Calculated properties

formula  symmetry  theory  remark  result
Heusler Ni2TaAl  -  r2SCAN meta-GGA  -  net moment 0.00 μB/formula unit
SrPd3Zn2  P6/mmm  r2SCAN meta-GGA  -  magnetic moment 0.00 μB per formula unit
orthorhombic copper(II) titanate  Ibca, No. 73  r2SCAN+U  -  total spin moment 0.00 μB/formula unit
Ti3Rh2CoAl3  P-62m  mBEEF  -  total spin moment 0.46 μB/formula unit
Ba2NiGaF9  P21  PBE+U  another spin order may be lower  total spin moment 2.00 μB/formula unit
CoF2  P42/mnm  mBJ  -  total spin moment 0.00 μB/formula unit
hexagonal Cu1 Pb3 Zr5  P63/mcm, No. 193  r2SCAN+rVV10  -  magnetic moment 0.00 μB/formula unit
Ru2IrCo  P-6m2  HSEsol  another spin order may be lower  total magnetic moment 2.41 μB per formula unit
orthorhombic yttrium molybdate  Pba2, No. 32  r2SCAN meta-GGA  -  net magnetic moment 0.00 μB per formula unit
Ru2CuSn  P3  r2SCAN meta-GGA  -  net magnetic moment 0.00 μB/formula unit
half-Heusler TmNiSb  -  r2SCAN meta-GGA  4f moments left out  total magnetic moment 0.00 μB per formula unit
IrCoCuAl  F-43m  DFT (PBE)  another spin order may be lower  net magnetic moment 1.11 μB/formula unit
trigonal rhenium(VI) chloride  P-31m, No. 162  r2SCAN+rVV10+SOC  another spin order may be lower  magnetic moment 0.95 μB/formula unit
trigonal Ag2 Au1 S2 Tl1  P-31m, No. 162  HSE06 hybrid DFT  -  total magnetic moment per formula unit 0.00 μB
trigonal Bi1 Ge1 O6 Ta1  P312, No. 149  r2SCAN meta-GGA  -  magnetic moment per formula unit 0.00 μB
orthorhombic Dy2 Ge5 Ir3  Ibam, No. 72  r2SCAN meta-GGA  4f moments left out  magnetic moment 0.00 μB/formula unit